First-principles data

At the r2SCAN+U level, FeTiNbO6 (P42nm) shows a cell volume (Z = 2) of 196.2 Å³.
At the r2SCAN+rVV10 level, SrC₃ (C2/m) shows a cell volume (32 atoms) of 499.2 Å³.